Computed values

According to r2SCAN+rVV10, Mg3Si4O10(OH)2 in P-1 (at 300 K) has a κph with boundary scattering for 100 nm grains of 11 W/m·K and a CV per unit volume of 2.39 MJ/(m³ K).

According to r²SCAN, Ga2Al2As2O9 in Pbam (at 600 K) has a κph with boundary scattering for 100 nm grains of 2.5 W/m·K and a CV per unit volume of 3.22 MJ/(m³ K).